Calculated properties

Task: estimate the r²SCAN result for Ru4ZrGe3 (Im-3m).
Answer: cell volume (Z = 2) 230.2 Å³

Q: What does HSE06 give for TaNbWMn (Imm2)?
A: The unit cell volume is 124.3 Å³, the number of atoms in the cell is 8 and the volume per atom is 15.54 Å³.

Q: What does r²SCAN give for AuAlS2 (I-42d)?
A: The unit cell volume (16 atoms) is 333.1 Å³.

Q: What does SevenNet-0 (machine-learned potential) give for the zirconium tantalum niobium oxide Zr2TaNb5O12 (P1)?
A: The unit-cell volume (20 atoms) is 288.6 Å³.

Task: estimate the r2SCAN+rVV10 result for Cs4CaCdSe4 (Pban).
Answer: volume of the unit cell 780.6 Å³ and number of formula units Z 2

Q: What does r²SCAN give for the lutetium iridium germanide Lu2IrGe2 (C2/m)?
A: The volume of the unit cell (20 atoms) is 390.6 Å³ and the volume per atom is 19.53 Å³.

Q: What does PBEsol give for CaC2-type LaC2?
A: The cell volume V is 98.87 Å³ and the number of formula units Z is 2.

Q: What does PBEsol give for Pb5CdS6 (C2/m)?
A: The unit cell volume is 592.9 Å³ and the number of formula units Z is 2.

Q: What does PBEsol give for rutile WO2?
A: The unit cell volume (6 atoms) is 66.03 Å³.

Q: What does MACE-MPA-0 (machine-learned potential) give for CdHgIr2O6 (Amm2)?
A: The conventional cell volume (20 atoms) is 244.0 Å³ and the volume per atom is 12.20 Å³.

Task: estimate the r²SCAN result for Ni2Mn2SiAs (P-6).
Answer: volume of the conventional unit cell 231.1 Å³ and number of formula units Z 3

Task: estimate the HSE03 result for Ag3CuNi4Co4Al4 (Immm) (remark: doubtful: it relaxed to a cell whose proportions differ from the given one's by over 8%).
Answer: volume of the conventional unit cell 422.4 Å³ and number of atoms in the cell 32

Q: What does r²SCAN give for Bi2BaO2F4 (I4/mmm)?
A: The unit cell volume is 296.5 Å³ and the number of formula units Z is 2.

Q: What does MACE-MPA-0 (machine-learned potential) give for Fe7Co intermetallic (Im-3m)?
A: The unit cell volume is 189.3 Å³ and the number of formula units Z is 2.

Q: What does PBEsol give for NbSe (P4/nmm)?
A: The unit cell volume is 70.24 Å³ and the number of formula units Z is 2.

Q: What does r²SCAN give for the zinc beryllium oxide Zn2BeO3 (Imm2)?
A: The volume of the unit cell is 118.8 Å³ and the number of formula units Z is 2.

Task: estimate the HISS result for ilmenite-type NbLiO3.
Answer: unit cell volume (hexagonal axes, Z = 6) 330.8 Å³

Q: What does PBEsol give for Ti2Sc2SiGe (Imma)?
A: The unit-cell volume is 427.0 Å³ and the number of atoms in the cell is 24.

Task: estimate the PBEsol result for BaPbTe2 (R-3m).
Answer: unit cell volume (hexagonal axes) 451.5 Å³ and number of formula units Z 3

Task: estimate the EAM (force field) result for Ta4Pd intermetallic (Fmmm) (remark: doubtful: it relaxed to a cell whose proportions differ from the given one's by over 8%).
Answer: cell volume (20 atoms) 354.4 Å³ and volume per atom 17.72 Å³

Q: What does PBEsol give for CrFe2 intermetallic (Fmmm) (remark: not the ground state)?
A: The conventional cell volume is 131.0 Å³, the number of atoms in the cell is 12 and the volume per atom is 10.91 Å³.

Q: What does r2SCAN+SOC give for Sc3Cu2Hg (P4/mmm)?
A: The volume of the conventional unit cell (Z = 1) is 110.0 Å³ and the volume per atom is 18.34 Å³.

Q: What does r²SCAN give for PdPt3 intermetallic (Cmmm)?
A: The cell volume is 121.4 Å³ and the number of atoms in the cell is 8.

Q: What does r²SCAN give for the magnesium mercury sulfide MgHgS2 (P3m1)?
A: The volume of the unit cell is 97.93 Å³, the number of formula units Z is 1 and the volume per atom is 24.48 Å³.

Q: What does r2SCAN+rVV10 give for the rubidium thallium zirconium selenide RbTlZrSe3 (P21/m)?
A: The unit cell volume (12 atoms) is 352.1 Å³.

Q: What does r²SCAN give for Pd21Ge8 (I41/a)?
A: The unit-cell volume is 1739 Å³ and the number of atoms in the cell is 116.

Task: estimate the LDA result for the zirconium silicide ZrSi (Fm-3m).
Answer: volume of the unit cell (8 atoms) 148.8 Å³

Q: What does MACE-MPA-0 (machine-learned potential) give for the tantalum nickel silicide TaNiSi3 (P2/m) (remark: doubtful: it relaxed to a cell whose proportions differ from the given one's by over 8%)?
A: The conventional cell volume is 141.6 Å³, the number of formula units Z is 2 and the volume per atom is 14.16 Å³.

Q: What does r2SCAN+rVV10 give for CuAg2SbTe4 (I-42m)?
A: The unit-cell volume (16 atoms) is 491.4 Å³ and the volume per atom is 30.71 Å³.

Q: What does HSE06+D3(BJ) give for the scandium indium telluride ScInTe3 (Cmc21)?
A: The unit-cell volume (Z = 4) is 616.6 Å³.

Q: What does MACE-MPA-0 (machine-learned potential) give for the niobium tantalum vanadium oxide NbTaV2O8 (Pmmm)?
A: The unit cell volume (12 atoms) is 138.9 Å³ and the volume per atom is 11.57 Å³.

Task: estimate the PBEsol result for the rubidium vanadium manganese fluoride Rb2VMnF6 (Fm-3m).
Answer: unit cell volume 586.5 Å³ and number of formula units Z 4